First-principles data

We ran r²SCAN+rVV10 on Ag2SiTe3 (Cmc21) and found that its total spin moment per formula unit is 0.00 μB.

When Pb3CuSiSe4Br3 (P63) is calculated with r2SCAN meta-GGA, the total spin moment is 0.00 μB per formula unit.

When ZrCoGe (P-62m, #189) is calculated with r2SCAN meta-GGA, the total magnetic moment is 0.00 μB per formula unit.

We ran r2SCAN meta-GGA on Sr<sub>3</sub>MnNiO<sub>6</sub> (C2/c, #15) (remark: another spin order may be lower) and found that its total spin moment is 4.99 μB per formula unit.

We ran HSE06+D3 on InSb2S4I (C2/m) and found that its total spin moment is 0.00 μB/formula unit.

We ran r2SCAN meta-GGA on τ-MnAl (P4/mmm) (remark: other calculations of this phase find no net moment) and found that its magnetic moment is 2.69 μB per formula unit.

We ran r2SCAN meta-GGA on CdGa<sub>4</sub>S<sub>7</sub> (C2, #5) and found that its total magnetic moment is 0.00 μB per formula unit.

We ran r2SCAN meta-GGA on Lu<sub>2</sub>CoGe<sub>2</sub> (C2/m, #12) and found that its total spin moment is 0.00 μB/formula unit.